Computed values

Q: What does PBEsol give for half-Heusler HfIrBi?
A: The longitudinal sound velocity vl (polycrystalline) is 3.962 km/s, the S-wave velocity of the polycrystalline material is 2.014 km/s and the Debye temperature from elastic constants is 241.2 K.

Task: estimate the PET-OMAD-S (machine-learned potential) result for Ag3BiSe4 [P-43m].
Answer: longitudinal sound velocity vl (polycrystalline) 3.102 km/s, S-wave velocity of the polycrystalline material 1.053 km/s and Debye temperature from elastic constants 118.4 K

Task: estimate the PBEsol result for rhombohedral Cs₃KBeBi₂ [R3m, #160].
Answer: longitudinal sound velocity vl (polycrystalline) 2.021 km/s, S-wave velocity of the polycrystalline material 1.060 km/s and Debye temperature from elastic constants 97.11 K

Q: What does PET-OMAD-S (machine-learned potential) give for TaPtGa [F-43m]?
A: The longitudinal sound velocity vl (polycrystalline) is 4.451 km/s, the S-wave velocity of the polycrystalline material is 2.205 km/s and the Debye temperature from elastic constants is 281.3 K.

Task: estimate the PET-OMat-S (machine-learned potential) result for cubic Laves phase HfCo₂.
Answer: longitudinal sound velocity vl (polycrystalline) 4.665 km/s, S-wave velocity of the polycrystalline material 2.432 km/s and Debye temperature from elastic constants 340.6 K
Measurements on it find a Debye temperature of 368 K (from elastic constants).

Q: What does PET-OMAD-S (machine-learned potential) give for NbIr3 [Pm-3m]?
A: The longitudinal sound velocity vl (polycrystalline) is 5.428 km/s, the S-wave velocity of the polycrystalline material is 3.174 km/s and the Debye temperature from elastic constants is 428.3 K.

Task: estimate the r2SCAN result for triclinic Sr₄Au₄In₃Ag [P1, #1].
Answer: longitudinal sound velocity vl (polycrystalline) 2.943 km/s, S-wave velocity of the polycrystalline material 1.365 km/s and Debye temperature from elastic constants 153.7 K

Q: What does HSE06 give for monoclinic Mg₂Zn₂CdO₅ [Cm, #8]?
A: The longitudinal sound velocity vl (polycrystalline) is 6.116 km/s, the S-wave velocity of the polycrystalline material is 2.921 km/s and the Debye temperature from elastic constants is 419.8 K.